Calculated properties

| formula | symmetry | theory | result |
|---|---|---|---|
| triclinic C24H28F10N2O6 | P-1 | r2SCAN | r2SCAN band gap without spin-orbit coupling 3.54 eV |
| trigonal Al2MgO6Ti | P-3m1 | r2SCAN | net magnetic moment μ 0.0 μB/atom |
| monoclinic AuLiP2 | Cm | AM05 | E_form -0.3 eV/atom |
| orthorhombic AcNOYb | Pca21 | r2SCAN | CBM effective mass 1.10 m_e |
| orthorhombic Ge10La7Li8 | Cmmm | r2SCAN | bulk modulus B 60 GPa |
| tetragonal Al2CaCu2 | I4/mmm | r2SCAN | elastic tensor component C11 120 GPa; elastic tensor component C12 48.5 GPa; elastic tensor component C13 62.8 GPa; elastic tensor component C33 116 GPa; elastic tensor component C44 44.8 GPa; elastic tensor component C66 39.9 GPa |
| tetragonal GaIr2SiSr2 | P4mm | PET-OMAD-S (machine-learned potential) | bulk modulus B 34 GPa |
| orthorhombic GdLa2O7Sb | Imma | r2SCAN | E_above_hull 4 meV per atom; cohesion energy 6.27 eV/atom; density 6.80 g/cc; ΔEf with SOC -3.151 eV/atom |